Simulation summary

With the study of adsorption in HSE06 (starting from r2SCAN's structures), we obtain for the (111) surface of Ni14ZnSi (space group I4/mmm) a hydrogen adsorption energy calculated with the HSE06 hybrid functional of -0.77 eV, a sulfur adsorption energy calculated with the HSE06 hybrid functional of -1.705 eV and an E_ads(H) − E_ads(S) (HSE06) of 0.93 eV.